Calculated properties

- rhombohedral Ba7Gd6NiTe12 [R-3, No. 148]: r2SCAN shear modulus G 18 GPa, elastic modulus 45 GPa
- triclinic Bi2Cl8Te7 [P-1, No. 2]: r2SCAN+rVV10 shear modulus G 10.8 GPa, elastic modulus 28.0 GPa, Poisson's ratio ν 0.29, density 5.11 g/cm3, B 22.4 GPa, universal elastic anisotropy (AU) 0.68
- monoclinic Ti5W [C2/m, No. 12]: LDA shear modulus G 34 GPa, elastic modulus 94 GPa
- orthorhombic Au3BaSr [Cmcm, No. 63]: r2SCAN shear modulus G 18.4 GPa, elastic modulus 48.8 GPa, Poisson's ratio ν 0.33, density 9.35 g/cm3, B 45.6 GPa, universal elastic anisotropy (AU) 0.35